rhombohedral HfTaC2 (space group R-3m), Ti substitutional on Ta, 1 of 7 replaced | r2SCAN | electronic DOS in a window of about ±0.4 eV centered on the Fermi energy: 0.253 states/eV per atom
orthorhombic InSbS3 (001) (space group Pnma), top layer S, then Sb | r²SCAN+rVV10 | mean tensile surface stress (τ_11 + τ_22)/2: 0.3 N/m
SiO2(100) (P41212) contacted by Pt2Si(112) | r²SCAN+rVV10 with HSE06 band edges (remark: this method failed a lab check: a barrier's change between two metals on one substrate) | n-SBH: 4.16 eV | p-SBH: 3.39 eV
orthorhombic Pb2Mn2O5 (space group Pnma) | r²SCAN+U | theoretical density: 8.33 g/cm3
orthorhombic LaY2Se3 (space group Immm) | r²SCAN+rVV10 | elastic tensor component C11: 130 GPa | elastic tensor component C12: 22.3 GPa | elastic tensor component C13: 95.9 GPa | elastic tensor component C22: 203 GPa | elastic tensor component C23: 23.1 GPa | elastic tensor component C33: 132 GPa
monoclinic Fr2K(CO3)2 (space group C2/m) | r2SCAN | magnetic moment per atom: 0.09 Bohr magnetons per atom
monoclinic Na2TiSe3 (space group C2/m) | r²SCAN+rVV10 | volume: 22.1 Å³ per atom
triclinic C32H32Br2N4Pd (space group P-1) | r²SCAN+rVV10 | nearest-neighbour N–H distance: 1.02 Å | nearest-neighbour H–C distance: 1.08 Å | nearest-neighbour N–C distance: 1.31 Å | minimum C–C interatomic distance: 1.38 Å | nearest-neighbour N–Pd distance: 2.01 Å | nearest-neighbour Pd–Br distance: 2.45 Å
orthorhombic TiNi2 (space group Cmcm), uniaxially strained by +1% along [010] | SevenNet-0 (machine-learned potential) | E_strain: 0.608 meV atom⁻¹ | uniaxial tensile stress (negative in compression): 1.596 GPa
Cs2Mo3O9(SeO3) (space group P63), at 300 K | r2SCAN | single-grain lattice thermal conductivity κ_l (a axis, 100 nm grain): 1.2 W m-1 K-1 | κ_L ∥ b (within one 100 nm grain): 1.2 W m-1 K-1 | single-grain lattice thermal conductivity κ_l (c axis, 100 nm grain): 0.50 W m-1 K-1
tetragonal MgMnAu2 (space group P4/mmm) | LDA | electronic DOS in a window of about ±0.2 eV centered on the Fermi energy: 0.451 states/eV per atom | average v_F: 6.934 10⁵ m/s | spin polarization around the Fermi energy: -30.09 % | maximum site-projected spin moment: 3.642 μ_B
wurtzite cadmium telluride, Cd interstitial | r²SCAN+rVV10 with HSE06 band edges (remark: further charges may be stable) | number of singly occupied orbitals in the +2 charge state: 0.00 | number of singly occupied orbitals in the +1 charge state: 1 | number of singly occupied orbitals in the 0 charge state: 0.00
monoclinic Na4Sn3S8 (space group C2/c) | r2SCAN | E above hull: 28 meV atom⁻¹ | cohesive energy of the solid: 3.41 eV per atom | theoretical density: 3.19 g/cm3 | SOC-corrected formation energy: -0.894 eV per atom; vs experimental value: density 3.23 g/cm³ (monoclinic)
tetragonal Ba2CaO2Cl2 (space group I4/mmm) | r2SCAN | mean Bader basin volume V_Bader of Ba: 25.4 Å^3 | mean Bader basin volume V_Bader of Ca: 11.3 Å^3 | mean Bader basin volume V_Bader of O: 15.9 Å^3 | mean Bader basin volume V_Bader of Cl: 32.3 Å^3
monoclinic GaAl3N4 (space group Pm), N vacancy, 1a site, fractional coordinates 0.88, 0, 0.34, growth limit where the defect forms most readily | r²SCAN with HSE06 band edges (remark: further charges may be stable) | defect formation energy at mid-gap: 2.97 eV
hexagonal Hf6NiAl2 (space group P-62m) | r2SCAN | formation energy from the elements: -0.37 eV per atom
Y2CmN3 (space group P-3m1) | HSE06 | calculated E_gap: 0.00 eV
beta-hafnium nitride bromide, conduction electrons | r²SCAN with spin–orbit coupling | thermoelectric power (TEP) at 300 K with doping of 1e+18 per cubic centimetre: -593 μV K⁻¹ | thermoelectric power (TEP) at 300 K with doping of 1e+19 per cubic centimetre: -395 μV K⁻¹ | thermoelectric power (TEP) at 300 K with doping of 1e+20 per cubic centimetre: -197 μV K⁻¹ | thermoelectric power (TEP) at 300 K with doping of 1e+21 per cubic centimetre: -37 μV K⁻¹
monoclinic LiCa2LaSe4 (space group P2/m) | HSE06 | calculated minimum direct band gap: 2.11 eV | calculated electronic band gap E_g with SOC included: 2.01 eV
GdFe0.25Ti0.75O3 (space group Pnma), statistically disordered mixed crystal | HSE06 | calculated E_gap: 1.61 eV
orthorhombic Ca2Pd5Zn4 (space group Fmmm) | r2SCAN | mean Bader basin volume V_Bader of Ca: 14.8 Å^3 | mean Bader basin volume V_Bader of Pd: 22.5 Å^3 | mean Bader basin volume V_Bader of Zn: 15.6 Å^3
monoclinic beryllium diphosphide (110) (space group C2/c), top layer 2 P, then BeP, from the bulk band edges | HSE06 | surface electron affinity χ: 4.47 eV
cubic MgScIrNi (space group F-43m) | r²SCAN+rVV10 | formation energy from the elements: -0.57 eV per atom
orthorhombic Ba5Nb2O10 (110) (space group Cmc21), top layer half a layer of Ba4O2, then O, from the bulk band edges | HSE06 | surface electron affinity χ: 0.10 eV